With r2SCAN+rVV10, we obtain for KNaCeTeO6 (space group C2) (non-spin-polarized) a calculated E_g (direct) of 2.43 eV.
Calculations on ScMgPt2 (space group P4/mmm) with the RPA on formation and cohesion (on PBEsol's orbitals) yield a compound formation energy from RPA total energies of -1.09 eV/atom.
With r2SCAN meta-GGA, we obtain for PdAs2 (space group Pa-3) a magnetic moment of 0.00 Bohr magnetons per atom.
Calculations on wolframite InTaO4 (space group P2/c) with r2SCAN meta-GGA yield a density of 8.23 g/cc, an energy above the convex hull of competing phases of -58 meV atom⁻¹ and an E_coh per atom of 6.25 eV/atom.
Calculations on L12 PtCu3 (at 4.5 GPa) with PET-OMAD-S (machine-learned potential) yield a K_0 of 195 GPa.
With r2SCAN meta-GGA, we obtain for RbNd2CuS4 (space group Cmcm) (remark: 4f moments left out) a magnetic moment of 0.00 Bohr magnetons per atom.
Calculations on orthorhombic trizirconium tetranitride with r2SCAN meta-GGA yield a density of 6.30 g/cc, an energy above the convex hull of competing phases of -28 meV atom⁻¹ and an E_coh per atom of 6.98 eV/atom. In experiments on Zr3N4 (phase not stated), the density is 5.9 g/cm³.
With rev-vdW-DF2, we obtain for a 2D slab of TaSn3Se8 (space group C2/m) (2 monolayers) (remark: doubtful: the cells may differ in a second way, such as a distortion that only some of them made, so their differences needn't come from the stated change) a cleavage energy of 0.23 J/m^2.